DFT results

Calculations on BaIn2ThBr8 (Pmmm) with r2SCAN+rVV10 yield a nearest neighbours (Th–Br) of 2.94 Å, a nearest neighbours (In–Br) of 3.17 Å and a nearest neighbours (Ba–Br) of 3.26 Å.
Calculations on the potassium silver cobalt bromide KAgCoBr₅ (C2/c) with r2SCAN+U+rVV10 yield a nearest neighbours (Co–Br) of 2.40 Å, a nearest neighbours (Ag–Br) of 2.54 Å and a nearest neighbours (K–Br) of 3.28 Å.
With r2SCAN+rVV10, we obtain for C₆H₁₀NNaO₉S (P-1) a nearest neighbours (O–H) of 0.97 Å, a nearest neighbours (C–H) of 1.08 Å, a nearest neighbours (O–N) of 1.22 Å, a nearest neighbours (C–O) of 1.32 Å, a nearest neighbours (C–C) of 1.37 Å and a nearest neighbours (O–S) of 1.44 Å.
Calculations on the rubidium lanthanum uranium selenide Rb₄La₃USe₈ (R-3m) with r2SCAN+rVV10 yield a nearest neighbours (U–Se) of 2.98 Å, a nearest neighbours (La–Se) of 3.02 Å and a nearest neighbours (Rb–Se) of 3.44 Å.
With r2SCAN+rVV10, we obtain for La₆P₃TeS₂ (C2/m) a nearest neighbours (La–P) of 2.90 Å, a nearest neighbours (La–S) of 3.02 Å and a nearest neighbours (La–Te) of 3.17 Å.
Calculations on GdAg₃P₂S₈ (C2/c) with r2SCAN meta-GGA yield a nearest neighbours (P–S) of 2.03 Å, a nearest neighbours (Ag–S) of 2.54 Å and a nearest neighbours (Gd–S) of 2.80 Å.
With r2SCAN+rVV10, we obtain for Ba2CeInSe5 (Cmc21) a nearest neighbours (In–Se) of 2.53 Å, a nearest neighbours (Ce–Se) of 2.87 Å and a nearest neighbours (Ba–Se) of 3.28 Å.
Calculations on Li₂BaGeS₄ (I-42m) with r2SCAN meta-GGA yield a nearest neighbours (Ge–S) of 2.22 Å, a nearest neighbours (Li–S) of 2.53 Å and a nearest neighbours (Ba–S) of 3.18 Å.
With r2SCAN meta-GGA, we obtain for NiAsS (Pmn2₁) a nearest neighbours (Ni–S) of 2.30 Å and a nearest neighbours (As–S) of 2.31 Å.
Calculations on U(P2S6)2 (I41/a) with r2SCAN+rVV10 yield a nearest neighbours (P–S) of 1.99 Å and a nearest neighbours (U–S) of 2.82 Å.
Calculations on the platinum scandium chloride PtSc₇Cl₁₂ (R-3) with r2SCAN meta-GGA yield a nearest neighbours (Pt–Sc) of 2.52 Å and a nearest neighbours (Sc–Cl) of 2.58 Å.
Calculations on Sc2NiPt (Fm-3m) with r2SCAN meta-GGA yield a nearest neighbours (Sc–Ni) of 2.79 Å and a nearest neighbours (Sc–Pt) of 2.79 Å.
With r2SCAN meta-GGA, we obtain for Mn3Pd12Ge (P4/mmm) a nearest neighbours (Pd–Ge) of 2.74 Å, a nearest neighbours (Pd–Pd) of 2.74 Å and a nearest neighbours (Mn–Pd) of 2.76 Å.
With r2SCAN meta-GGA, we obtain for intermetallic SrZrNbIr₂ (I-4m2) a nearest neighbours (Ir–Ir) of 2.64 Å, a nearest neighbours (Nb–Ir) of 2.65 Å, a nearest neighbours (Zr–Ir) of 2.65 Å and a nearest neighbours (Sr–Ir) of 3.47 Å.
Calculations on intermetallic SrMgPt₂Al (I-4m2) with r2SCAN meta-GGA yield a nearest neighbours (Mg–Pt) of 2.59 Å, a nearest neighbours (Pt–Al) of 2.59 Å and a nearest neighbours (Sr–Pt) of 3.29 Å.
With r2SCAN meta-GGA, we obtain for Rb₃AsF₆ (R3) a nearest neighbours (As–F) of 1.88 Å and a nearest neighbours (Rb–F) of 2.68 Å.
With r2SCAN+rVV10, we obtain for CrNb₂Te₂Se₄ (P1) a nearest neighbours (Nb–Se) of 2.59 Å and a nearest neighbours (Cr–Te) of 2.69 Å.
Calculations on C9H14Br2O2 (P-1) with r2SCAN+rVV10 yield a nearest neighbours (C–H) of 1.09 Å, a nearest neighbours (C–O) of 1.42 Å and a nearest neighbours (C–Br) of 1.98 Å.
With r2SCAN meta-GGA, we obtain for Sc₅GeS₅ (C2/m) a nearest neighbours (Sc–S) of 2.56 Å and a nearest neighbours (Sc–Ge) of 2.63 Å.
With r2SCAN meta-GGA, we obtain for the lanthanum zirconium sulfide LaZrS₃ (Cmcm) a nearest neighbours (Zr–S) of 2.53 Å and a nearest neighbours (La–S) of 2.92 Å.
With r2SCAN meta-GGA, we obtain for La2Ni3 (Immm) a nearest neighbours (Ni–Ni) of 2.36 Å and a nearest neighbours (La–Ni) of 2.89 Å.
With r2SCAN+rVV10, we obtain for the potassium bismuth zirconium sulfide K₃Bi₃ZrS₈ (R-3m) a nearest neighbours (Zr–S) of 2.60 Å, a nearest neighbours (Bi–S) of 2.82 Å and a nearest neighbours (K–S) of 3.14 Å.
Calculations on SrB2Se4 (P21/c) with r2SCAN meta-GGA yield a nearest neighbours (B–Se) of 2.02 Å and a nearest neighbours (Sr–Se) of 3.11 Å.
With r2SCAN+rVV10, we obtain for the cesium copper neptunium sulfide CsCuNpS₃ (Cmcm) a nearest neighbours (Cu–S) of 2.29 Å, a nearest neighbours (Np–S) of 2.69 Å and a nearest neighbours (Cs–S) of 3.48 Å.
Calculations on NaIn(IO3)4 (P21/c) with r2SCAN+rVV10 yield a nearest neighbours (I–O) of 1.79 Å, a nearest neighbours (In–O) of 2.13 Å and a nearest neighbours (Na–O) of 2.24 Å.
With r2SCAN+rVV10, we obtain for In4GeSb2Po (I-42m) a nearest neighbours (In–Ge) of 2.61 Å, a nearest neighbours (In–Sb) of 2.83 Å and a nearest neighbours (In–Po) of 3.00 Å.
With r2SCAN meta-GGA, we obtain for LiNpF6 (Fm-3m) a nearest neighbours (Li–F) of 2.02 Å and a nearest neighbours (Np–F) of 2.07 Å.
With r2SCAN+rVV10, we obtain for the scandium plutonium bromide ScPuBr₅ (P2₁/m) a nearest neighbours (Sc–Br) of 2.73 Å and a nearest neighbours (Pu–Br) of 2.97 Å.
With r2SCAN meta-GGA, we obtain for intermetallic PtAuIn₄ (P4/mmm) a nearest neighbours (Pt–In) of 2.78 Å and a nearest neighbours (Au–In) of 2.84 Å.
With r2SCAN meta-GGA, we obtain for the manganese tin sulfide MnSnS₂ (R-3m) a nearest neighbours (Mn–S) of 2.40 Å and a nearest neighbours (Sn–S) of 2.77 Å.
With r2SCAN+rVV10, we obtain for the lead lutetium telluride PbLu₂Te₄ (P2/m) a nearest neighbours (Lu–Te) of 2.97 Å and a nearest neighbours (Pb–Te) of 3.18 Å.
Calculations on C₁₇H₁₁FN₄O₃S₂ (P-1) with r2SCAN+rVV10 yield a nearest neighbours (C–H) of 1.08 Å, a nearest neighbours (C–O) of 1.22 Å, a nearest neighbours (O–N) of 1.22 Å, a nearest neighbours (C–N) of 1.31 Å, a nearest neighbours (C–F) of 1.35 Å and a nearest neighbours (C–C) of 1.38 Å.